Simulation summary

Na2CN2 (C2/m) | AFQMC on cohesion (with the RPA's size correction) | cohesive energy from auxiliary-field quantum Monte Carlo 4.426 eV/atom | relative correlation contribution to the cohesive energy 41 %